{"formula": "Co1 Fe1 Si1", "sg": "Pnma", "case": "(013) slab", "xc": "r²SCAN", "surface energy [J/m²]": 1.84}
{"formula": "Ba2 Ir1 O3", "sg": "Immm", "xc": "PBEsol + spin-orbit coupling", "superconducting temperature at other mu star (0.10) [K]": 0.00, "superconducting temperature at other mu star (0.16) [K]": 0.00}
{"formula": "Ta2N", "sg": "P-31m", "case": "Li substituting for Ta, 1 in 18", "xc": "r²SCAN", "lattice constant a [Å]": 5.273, "lattice constant c [Å]": 4.912, "mean distance from the doped site to its 3 nearest neighbours [Å]": 2.154, "change in volume per atom [%]": -0.712}
{"formula": "O2 S1 Sc1 Y1", "sg": "P4mm", "xc": "HSE06", "theoretical least direct gap [eV]": 4.48, "theoretical band gap with spin-orbit coupling [eV]": 4.36}
{"formula": "NiGe2", "sg": "Pnnm", "xc": "HISS", "density of states within about 0.4 eV of the Fermi level [states/eV per atom]": 0.237}
{"formula": "Sc4 Zr5", "sg": "I4/mmm", "xc": "r²SCAN", "resistivity times mean free path along worst axis [×10⁻¹⁶ Ω m²]": 16.3}
{"formula": "ordered Sn0.75Ge0.25C", "sg": "Amm2", "xc": "r²SCAN", "density [g/cm³]": 6.294, "mean distance to the nearest neighbour [Å]": 2.081, "lattice constant a [Å]": 3.478, "lattice constant b [Å]": 8.611, "lattice constant c [Å]": 8.400, "mean distance from Ge to its 4 nearest neighbours [Å]": 2.037}
{"formula": "glassy Ge30Se42Te28", "xc": "r2SCAN with HSE06's shift", "remark": "a learned potential made the glass", "refractive index at 1550 nm": 3.102}